rhombohedral In2 La1 Pd4 Sn1 (#166); DFT-r2SCAN; electrons per atom (filled shells, Sn 5p): 2.5; band centre from the Fermi level (filled shells, Sn 5p): -4.24 eV
cubic Co4 Mn1 Se8 (#216); DFT-r2SCAN; electrons per atom (filled shells, Co 3d): 7.7; band centre from the Fermi level (filled shells, Co 3d): -1.61 eV; electrons per atom (filled shells, Mn 3d): 5.4; band centre from the Fermi level (filled shells, Mn 3d): -3.09 eV; electrons per atom (filled shells, Se 4p): 4.4; band centre from the Fermi level (filled shells, Se 4p): -3.43 eV